According to vdW-DF-cx, tetragonal scheelite bismuth vanadate has a volume of the unit cell of 304.1 Å³, a number of formula units Z of 4 and a volume per atom of 12.67 Å³.